Simulation summary

Calculations on a Mo monovacancy (VMo) in double perovskite Ba₂MgMoO₆ (in the growth that favours it most) with r²SCAN with HSE06 band edges yield a formation energy E_f of the defect with charge -5 for a Fermi level at the top of the valence band of 18.56 eV and a formation energy E_f of the defect with charge -6 for a Fermi level at the top of the valence band of 21.18 eV. Calculations on Rb₂MnZr₃S₈ (#160) with r²SCAN+rVV10 yield a hole eff. mass (ab plane) of 1.6 m0. Calculations on Y₃LuO₆ (#156) with r²SCAN yield a volume per atom of 13.3 Å³/atom. Calculations on ZnNiSnO₄ (#74) with r²SCAN+U yield a root-mean-square displacement of tin atoms along a at 298 K of 0.066 Å, an rms displacement of Sn along the b axis at 298 K of 0.052 Å, a root-mean-square displacement of tin along the c axis at 298 K of 0.060 Å, a root-mean-square displacement of oxygen atoms along a at 298 K of 0.072 Å, an rms displacement of O along the b axis at 298 K of 0.069 Å and a root-mean-square displacement of oxygen along the c axis at 298 K of 0.071 Å. Calculations on La₂Rh₄Sb₃As (#115) with r²SCAN yield a volume per atom of 21.1 Å³/atom. Calculations on conduction electrons in InGeS₃ (#162) with HSE06+SOC yield a Seebeck coefficient at 600 K and a carrier concentration of 1e+18 cm⁻³ of -383 μV/K, a Seebeck coefficient at 600 K and a carrier concentration of 1e+19 cm⁻³ of -195 μV/K and a Seebeck coefficient at 600 K and a carrier concentration of 1e+20 cm⁻³ of -63 μV/K. Calculations on Cd₂GeSiAs₄ (#82) with r²SCAN+rVV10 yield a calculated smallest direct gap of 0.65 eV. Calculations on a Ge monovacancy (VGe) in antifluorite Mg₂Ge (#225) (in the growth that favours it most) with r²SCAN with HSE06 band edges (remark: further charges may be stable) yield a formation energy E_f of the defect with charge +2 for a Fermi level at the top of the valence band of 1.50 eV, a formation energy E_f of the defect with charge +1 for a Fermi level at the top of the valence band of 1.97 eV and a formation energy E_f of the defect with charge 0 for a Fermi level at the top of the valence band of 2.48 eV.